| Formula | Symmetry | System | Functional | Remark | Energy relative to the C2/m order with 100% unlike pairs [meV/atom] |
|---|---|---|---|---|---|
| Mg3Pb3Cu4In4 | Cm | Cm chemical order, 38% hetero-pairs | optPBE-vdW | doubtful: it includes the strain energy of another functional's geometry | -4.941 |